Within DFT-r2SCAN, SnZn3MgSiO8 [R3m] is found to have a volume of the unit cell (hexagonal axes) of 443.9 Å³, a number of formula units Z of 3 and a volume per atom of 10.57 Å³.

Within DFT-r2SCAN, BaCdPt2Ga [I-4m2] is found to have a volume of the unit cell (10 atoms) of 226.1 Å³ and a volume per atom of 22.61 Å³.

Within r2SCAN+rVV10, RuSr2H6 [Fm-3m] is found to have a volume of the unit cell of 431.3 Å³, a number of atoms in the cell of 36 and a volume per atom of 11.98 Å³.

Within DFT-r2SCAN, MoTi3Y2O12 [P21] is found to have a volume of the unit cell of 411.1 Å³, a number of atoms in the cell of 36 and a volume per atom of 11.42 Å³.

Within GFN1-xTB (tight binding), BP [P63/mmc] is found to have a volume of the unit cell of 63.00 Å³ and a number of atoms in the cell of 4.

Within DFT-PBEsol, In4PAsSb2 [P3m1] is found to have a volume of the unit cell of 245.0 Å³ and a number of formula units Z of 1.

NbAg3Se3Te [R3m] was studied in DFT-PBEsol, where its volume of the unit cell (hexagonal axes) equals 689.9 Å³, its number of atoms in the cell equals 24 and its volume per atom equals 28.75 Å³.

CsNO3 [R3m] was studied in rMS-RPBEl, where its volume of the unit cell (hexagonal axes) equals 375.1 Å³, its number of atoms in the cell equals 15 and its volume per atom equals 25.01 Å³.

Within DFT-r2SCAN, Ni2Y2Si [Immm] is found to have a volume of the unit cell of 177.7 Å³ and a number of atoms in the cell of 10.

CuHgBr2 [P-4m2] was studied in PBE+D4, where its volume of the unit cell equals 103.1 Å³ and its number of atoms in the cell equals 4.

NaV4O8 [I4/m] was studied in DFT-r2SCAN, where its volume of the unit cell (Z = 2) equals 280.3 Å³ and its volume per atom equals 10.78 Å³.

TaNb3P2N2 [Cm] was studied in DFT-HSE06, where its volume of the unit cell equals 211.8 Å³ and its number of formula units Z equals 2.

Within SevenNet-l3i5 (machine-learned potential), gamma-SnF2 is found to have a volume of the unit cell of 229.3 Å³ and a number of atoms in the cell of 12.

AlPt3 [Pm-3m] was studied in HISS, where its volume of the unit cell (4 atoms) equals 57.79 Å³.

Within r2SCAN+rVV10, Zn2ReAs3O13 [P-3] is found to have a volume of the unit cell (38 atoms) of 418.0 Å³.

Within HSE12s, Cu2FeCa3O6 [C2/m] (remark: doubtful) is found to have a volume of the unit cell of 285.9 Å³ and a number of atoms in the cell of 24.

Mn2NaP2 [P-3m1] was studied in DFT-r2SCAN, where its volume of the unit cell equals 96.15 Å³ and its number of formula units Z equals 1.

AlGaInBAs2N2 [P1] was studied in PET-MAD-S 1.6 (machine-learned potential), where its volume of the unit cell (8 atoms) equals 124.3 Å³ and its volume per atom equals 15.54 Å³.

Within DFT-PBEsol, KLiBi2O6 [R32] is found to have a volume of the unit cell (hexagonal axes) of 408.9 Å³ and a number of formula units Z of 3.

Si2SnGe [Cc] was studied in DFT-r2SCAN, where its volume of the unit cell equals 383.5 Å³ and its number of atoms in the cell equals 16.

Within PET-OMAD-S (machine-learned potential), SnCu2Au [Cmcm] is found to have a volume of the unit cell of 248.1 Å³, a number of atoms in the cell of 16 and a volume per atom of 15.50 Å³.

MoSiAs [P4/nmm] was studied in DFT-r2SCAN, where its volume of the unit cell (Z = 2) equals 92.16 Å³ and its volume per atom equals 15.36 Å³.

Within r2SCAN+U+rVV10, SnNi3O5 [Pca21] is found to have a volume of the unit cell of 728.6 Å³ and a number of formula units Z of 8.

Within PET-MAD-S 1.6 (machine-learned potential), InAg2AsS4 [Ama2] is found to have a volume of the unit cell (Z = 4) of 781.2 Å³.

Within HSE06+D3, TiZrZn2N4 [Pc] is found to have a volume of the unit cell of 198.2 Å³ and a number of formula units Z of 2.

Ni6Mg6Sr [Immm] was studied in DFT-r2SCAN, where its volume of the unit cell equals 410.0 Å³ and its number of formula units Z equals 2.

Within DFT-PBE, RuNi2Co [Cmmm] is found to have a volume of the unit cell (8 atoms) of 94.33 Å³.

Within vdW-DF-C09, Ag2ScInS4 [I-4] is found to have a volume of the unit cell (16 atoms) of 384.1 Å³ and a volume per atom of 24.01 Å³.

Within DFT-PBEsol, AgCo4Ta3 [P3m1] is found to have a volume of the unit cell (8 atoms) of 113.2 Å³ and a volume per atom of 14.15 Å³.

Within DFT-PBEsol, SbGa3P2As2 [Cm] is found to have a volume of the unit cell (16 atoms) of 348.6 Å³.

Sr3Ge2Te6 [R-3c] was studied in DFT-HSE06, where its volume of the unit cell (hexagonal axes, Z = 6) equals 2464 Å³.

WCs2O2F4 [C2/c] was studied in DFT-r2SCAN, where its volume of the unit cell equals 689.8 Å³, its number of atoms in the cell equals 36 and its volume per atom equals 19.16 Å³.